Computed values

## PbSbNO2 [Ima2]
MACE-MPA-0+D3(BJ) (machine-learned potential) results
frequency of the lowest Γ-point optical mode (negative values denote imaginary frequencies): -75.12 1/cm

## GaBF$_{4}$ [I-42m]
PET-MAD-S 1.6 (machine-learned potential) results
frequency of the lowest Γ-point optical mode (negative values denote imaginary frequencies): -32.49 1/cm

## SnPbSeTe [R3m]
DFT-r2SCAN results
remark: doubtful: the cell's symmetry or starting geometry may have kept it from a lower structure
frequency of the lowest Γ-point optical mode (negative values denote imaginary frequencies): -33.04 1/cm

## Cs2SiCl5I [I4mm]
DFT-PBEsol results
frequency of the lowest Γ-point optical mode (negative values denote imaginary frequencies): 37.34 1/cm
average ε$_{∞}$: 3.116
isotropically averaged refractive index n(λ → ∞): 1.765
Δn (n$_{e}$ − n$_{o}$): 0.040

## BiAlNb$_{6}$ [Pm-3], on the lattice of Nb6InBi
DFT-HSE06 results
frequency of the lowest Γ-point optical mode (negative values denote imaginary frequencies): -92.80 1/cm

## SnPtRhSc [I-4m2]
PET-MAD-S 1.6 (machine-learned potential) results
frequency of the lowest Γ-point optical mode (negative values denote imaginary frequencies): 80.36 1/cm

## ZnNaRbS$_{2}$ [C2/c]
DFT-PBEsol results
frequency of the lowest Γ-point optical mode (negative values denote imaginary frequencies): 41.91 1/cm
average ε$_{∞}$: 4.115
isotropically averaged refractive index n(λ → ∞): 2.029

## Co2ZrGe2 [I4/mmm], +1.6% biaxial strain in the (110) plane, other dimensions held
DFT-HSE06 results
frequency of the lowest Γ-point optical mode (negative values denote imaginary frequencies): 130.2 1/cm